Computed values

Crystal  Space group  Functional  Result
orthorhombic SrLaGe (strontium lanthanum germanide)  Pnma  r²SCAN  ΔE_hull 87 meV atom⁻¹; E_coh per atom 3.84 eV/atom; DOS at E_F 0.27 per eV per atom; Sommerfeld constant without mass enhancement 1.92 mJ/(mol K²); density ρ 5.11 g/cm^3
cubic MgNiRuSi (magnesium nickel ruthenium silicide)  F-43m  r²SCAN  ΔE_hull 95 meV atom⁻¹; E_coh per atom 4.72 eV/atom; DOS at E_F 0.41 per eV per atom; Sommerfeld constant without mass enhancement 3.92 mJ/(mol K²); density ρ 7.09 g/cm^3
tetragonal CuAuGa2Se4 (copper gold gallium selenide)  I-42m  r²SCAN  ΔE_hull 68 meV atom⁻¹; E_coh per atom 3.34 eV/atom; DOS at E_F 0.005 per eV per atom; Sommerfeld constant without mass enhancement 0.096 mJ/(mol K²); density ρ 6.42 g/cm^3; ΔE_f with SOC -0.451 eV/atom
YTi2Nb  P4/mmm  r²SCAN  ΔE_hull 118 meV atom⁻¹; E_coh per atom 4.86 eV/atom; DOS at E_F 1.18 per eV per atom; Sommerfeld constant without mass enhancement 11.12 mJ/(mol K²); density ρ 5.45 g/cm^3
tetragonal intermetallic YPt2Sn2  P4/nmm  r²SCAN  ΔE_hull 123 meV atom⁻¹; E_coh per atom 5.23 eV/atom; DOS at E_F 0.49 per eV per atom; Sommerfeld constant without mass enhancement 5.75 mJ/(mol K²); density ρ 10.94 g/cm^3; ΔE_f with SOC -0.804 eV/atom
orthorhombic InGaRhS4 (indium gallium rhodium sulfide)  Imma  r²SCAN  ΔE_hull 84 meV atom⁻¹; E_coh per atom 3.87 eV/atom; DOS at E_F 0.27 per eV per atom; Sommerfeld constant without mass enhancement 4.41 mJ/(mol K²); density ρ 4.99 g/cm^3
monoclinic intermetallic Y3RhGa3  C2/m  r²SCAN  ΔE_hull 16 meV atom⁻¹; E_coh per atom 4.58 eV/atom; DOS at E_F 0.45 per eV per atom; Sommerfeld constant without mass enhancement 7.49 mJ/(mol K²); density ρ 6.26 g/cm^3
VMn4Co10Ge5  R-3m  r²SCAN  ΔE_hull 0.0 meV atom⁻¹; E_coh per atom 4.49 eV/atom; DOS at E_F 0.26 per eV per atom; Sommerfeld constant without mass enhancement 12.2 mJ/(mol K²); density ρ 8.78 g/cm^3